Compound  Space group  Case  Method  Trap depth of the deepest defect level, relative to the nearest band edge [eV]
Sr3Ga3SbSi2O14  P321  Mg interstitial defect (Mg_i)  r2SCAN, against HSE06's band edges  1.32